{"formula": "NaLi₂Au₄", "sg": "I4/mmm", "xc": "r2SCAN meta-GGA", "volume of the conventional unit cell (14 atoms) [Å³]": 251.0, "volume per atom [Å³]": 17.93}
{"formula": "Ga3AsS3", "sg": "Cm", "xc": "r2SCAN+rVV10", "volume of the conventional unit cell (Z = 2) [Å³]": 309.8, "volume per atom [Å³]": 22.13}
{"formula": "CuPO₃", "sg": "R3̄", "xc": "r2SCAN meta-GGA", "volume of the conventional unit cell (hexagonal axes, Z = 18) [Å³]": 1382}
{"formula": "Ti₂FeIr₂PdZn₂", "sg": "P4̄m2", "xc": "r2SCAN meta-GGA", "volume of the conventional unit cell (Z = 1) [Å³]": 109.6, "volume per atom [Å³]": 13.71}
{"formula": "silver pyrovanadate (Ag₄V₂O₇)", "sg": "Pbca", "xc": "BLYP", "remark": "it relaxed far from the starting structure", "volume of the conventional unit cell (208 atoms) [Å³]": 3937}
{"formula": "In₂SnGeGa₂Te₆", "sg": "Amm2", "xc": "PET-OMAD-S (machine-learned potential)", "volume of the conventional unit cell [Å³]": 655.6, "number of atoms in the cell": 24}
{"formula": "aluminum tetraoxycarbide (Al₄CO₄)", "sg": "Cmc2₁", "xc": "PET-OMat-S+D3(BJ) (machine-learned potential)", "volume of the conventional unit cell (Z = 4) [Å³]": 447.9}
{"formula": "Fe3Co2PtNi6", "sg": "Pm", "xc": "DFT (PBEsol)", "volume of the conventional unit cell (12 atoms) [Å³]": 132.4}